Calculated properties

orthorhombic CaTiO₃(100) deposited on cubic CdSe(110) by r²SCAN+rVV10 => ideal work of separation 0.43 J/m2, shortest distance across the interface 2.24 Å, potential step due to the interface dipole -0.74 eV
tetragonal CrGe₃Ni₁₂ (space group P4/mmm) by r2SCAN => d ln M/d ln V 3.09, incompressibility K 210 GPa